Calculated properties

hexagonal GaS was studied in r2SCAN+D4, where its calculated difference between the minimum direct gap and the fundamental band gap of the freestanding monolayer equals 0.44 eV, its monolayer ionization potential equals 6.46 eV, its vacuum level difference across the freestanding monolayer equals 0.00 eV, its calculated bandgap difference ΔE$_g$ (isolated layer minus bulk crystal) equals 0.90 eV and its net sheet magnetisation of a free-standing layer equals 0 μB per nm².
Ge1 Hf1 Po2 Te2 [Cm, no. 8] was studied in vdW-DF-cx, where its calculated difference between the minimum direct gap and the fundamental band gap of the freestanding monolayer equals 0.06 eV, its monolayer ionization potential equals 4.33 eV, its vacuum level difference across the freestanding monolayer equals 0.23 eV, its calculated bandgap difference ΔE$_g$ (isolated layer minus bulk crystal) equals 0.31 eV and its net sheet magnetisation of a free-standing layer equals 0 μB per nm².
Within r2SCAN+rVV10, PaCI [P4/nmm] is found to have a calculated difference between the minimum direct gap and the fundamental band gap of the freestanding monolayer of 0.30 eV, a monolayer ionization potential of 5.19 eV, a vacuum level difference across the freestanding monolayer of 0.00 eV, a calculated bandgap difference ΔE$_g$ (isolated layer minus bulk crystal) of 0.02 eV and a net sheet magnetisation of a free-standing layer of 0 μB per nm².